DFT results

* AuScO2 in R-3m: r2SCAN total magnetic moment per formula unit 0.00 μB
* monoclinic GeLi₂O₃ in C2/m: PBE0 total magnetic moment per formula unit 0.00 μB
* β-BMn: r2SCAN total magnetic moment per formula unit 2.07 μB
* orthorhombic MgPd₁₄Rh in Amm2: r2SCAN total magnetic moment per formula unit 5.87 μB
* RuSn2 in Fm-3m: PBE total magnetic moment per formula unit 0.00 μB
* hexagonal In₃Sb₃Zr₁₀ in P6̄2m: r2SCAN total magnetic moment per formula unit 0.00 μB
* CsK2PrSb2O6 in P-3m1: r2SCAN+rVV10 (remark: 4f moments left out) total magnetic moment per formula unit 0.00 μB
* trigonal Ga₃N₃Na₄ in P3m1: r2SCAN total magnetic moment per formula unit 0.26 μB